Calculated properties

Within r2SCAN, cubic antiperovskite Sr3SiO (Pm-3m, cubic) is found to have a unit cell volume (Z = 1) of 128.2 Å³ and a volume per atom of 25.64 Å³.
Within r2SCAN+rVV10, GeAs (R3m, rhombohedral) is found to have a unit cell volume (hexagonal axes, Z = 6) of 289.6 Å³ and a volume per atom of 24.13 Å³.
Cs2SeN2 (R-3m, rhombohedral) was studied in PET-MAD-S 1.6+D3(BJ) (machine-learned potential), where its unit cell volume (hexagonal axes) equals 465.1 Å³, its number of atoms in the cell equals 15 and its volume per atom equals 31.01 Å³.
Sr2AgAu3In4 (P-4m2, tetragonal) was studied in r2SCAN, where its unit cell volume equals 249.7 Å³, its number of formula units Z equals 1 and its volume per atom equals 24.97 Å³.